* Y6Pt2Sn (Immm): r²SCAN average Bader volume per Y atom 21.4 Å3, average Bader volume per Pt atom 34.6 Å3, average Bader volume per Sn atom 45.8 Å3
* La2Pd3PtSi4 (P-4m2): r²SCAN average Bader volume per La atom 20.5 Å3, average Bader volume per Pd atom 20.0 Å3, average Bader volume per Pt atom 22.8 Å3, average Bader volume per Si atom 14.9 Å3
* C25H32N2O7 (P1): r2SCAN+rVV10 average Bader volume per C atom 8.4 Å3, average Bader volume per H atom 6.7 Å3, average Bader volume per O atom 14.6 Å3, average Bader volume per N atom 13.7 Å3
* Mn2TlRb2Cl7 (I4/mmm, #139): r2SCAN+U+rVV10 average Bader volume per Rb atom 28.1 Å3, average Bader volume per Tl atom 30.4 Å3, average Bader volume per Mn atom 10.8 Å3, average Bader volume per Cl atom 30.2 Å3
* C6H6BIO2 (P-1, #2): r2SCAN+rVV10 average Bader volume per C atom 12.0 Å3, average Bader volume per H atom 5.2 Å3, average Bader volume per B atom 2.1 Å3, average Bader volume per O atom 17.1 Å3, average Bader volume per I atom 45.8 Å3
* MnCu2F8 (Fmm2, #42): r2SCAN+U average Bader volume per Cu atom 9.1 Å3, average Bader volume per Mn atom 6.3 Å3, average Bader volume per F atom 11.9 Å3
* TbAsS (Pnma, #62): r²SCAN average Bader volume per Tb atom 15.7 Å3, average Bader volume per As atom 22.4 Å3, average Bader volume per S atom 24.7 Å3
* Sn2Ti4C (I4/mmm, #139): r²SCAN average Bader volume per Ti atom 11.4 Å3, average Bader volume per Sn atom 31.5 Å3, average Bader volume per C atom 12.9 Å3
* AcIO4 (P21/c): r²SCAN average Bader volume per Ac atom 21.3 Å3, average Bader volume per I atom 15.0 Å3, average Bader volume per O atom 14.3 Å3
* Zn3IrCa3 (C2/m, #12): r²SCAN average Bader volume per Ca atom 15.8 Å3, average Bader volume per Ir atom 31.7 Å3, average Bader volume per Zn atom 28.3 Å3
* Tl2ThSe3 (C2/m): r2SCAN+rVV10 average Bader volume per Tl atom 31.5 Å3, average Bader volume per Th atom 22.5 Å3, average Bader volume per Se atom 34.4 Å3
* CoNbTi4 (C2/m, #12): r²SCAN average Bader volume per Ti atom 13.1 Å3, average Bader volume per Nb atom 22.9 Å3, average Bader volume per Co atom 20.7 Å3
* FeV4 (C2/m, #12): r²SCAN average Bader volume per V atom 12.1 Å3, average Bader volume per Fe atom 15.0 Å3
* Sn2Pd2ZrSc (R3m, #160): r²SCAN average Bader volume per Sc atom 11.9 Å3, average Bader volume per Zr atom 15.5 Å3, average Bader volume per Pd atom 24.1 Å3, average Bader volume per Sn atom 26.7 Å3
* K5SiP3 (Pnma, #62): r2SCAN+rVV10 average Bader volume per K atom 23.3 Å3, average Bader volume per Si atom 13.3 Å3, average Bader volume per P atom 45.2 Å3
* RePO5 (C2/c): r²SCAN average Bader volume per Re atom 10.3 Å3, average Bader volume per P atom 2.8 Å3, average Bader volume per O atom 14.9 Å3